SnHfNb$_2$S$_8$ (P3m1, #156) by r2SCAN+D3(BJ)-ATM -> volume of the conventional unit cell (12 atoms) 254.7 Å³, volume per atom 21.23 Å³
CsTl$_4$F$_5$ (C2/m, #12) by r2SCAN -> unit-cell volume (40 atoms) 987.2 Å³, volume per atom 24.68 Å³
NH$_4$ZnF$_3$ (P$\bar{4}$m2, #115) by r2SCAN+rVV10 -> cell volume 68.13 Å³, number of atoms in the cell 9, volume per atom 7.570 Å³
BeAl$_2$SiN$_4$ (I$\bar{4}$, #82) by r2SCAN+rVV10 -> volume of the conventional unit cell (16 atoms) 149.3 Å³
Ge2SSe (Amm2) by rev-vdW-DF2 -> unit cell volume 172.2 Å³, number of formula units Z 2, volume per atom 21.53 Å³
Ni5O8 (C2/m) by PBEsol (remark: not the ground state; doubtful) -> cell volume 239.6 Å³, number of atoms in the cell 26
Al₄B₄O₁₄PbSr (P1̄) by r2SCAN -> unit cell volume (48 atoms) 608.2 Å³
PdPt$_8$ (I4/mmm, #139) by r2SCAN -> volume of the unit cell 274.7 Å³, number of atoms in the cell 18